DFT results

Q: What does HSE06+SOC give for the junction between ZnSe and In0.4375Ga0.5625As0.3125P0.6875, coherently strained to (110)-oriented Ge?
A: The valence band discontinuity ΔE_v (positive if higher in the first layer) is -0.709 eV, the calculated energy gap of the first layer is 2.319 eV and the calculated energy gap of the second layer is 1.588 eV.

Q: What does a dielectric-dependent hybrid+SOC give for CaSnO3/PbSn0.25Ti0.75O3 on SrTiO3(001)?
A: The valence band discontinuity ΔE_v (positive if higher in the first layer) is -1.84 eV, the calculated energy gap of the first layer is 5.19 eV and the calculated energy gap of the second layer is 2.54 eV.

Q: What does HSE06+SOC give for AlAs0.625Sb0.375/CdS0.125Se0.875 on GaAs0.3125Sb0.6875(110)?
A: The valence band discontinuity ΔE_v (positive if higher in the first layer) is 0.935 eV, the calculated energy gap of the first layer is 1.515 eV and the calculated energy gap of the second layer is 1.417 eV.

Task: estimate the HSE06+SOC result for the junction between Ga0.75In0.25P and MgSe0.3125S0.6875, coherently strained to (110)-oriented GaAs.
Answer: valence band discontinuity ΔE_v (positive if higher in the first layer) 1.76 eV, calculated energy gap of the first layer 1.90 eV and calculated energy gap of the second layer 3.99 eV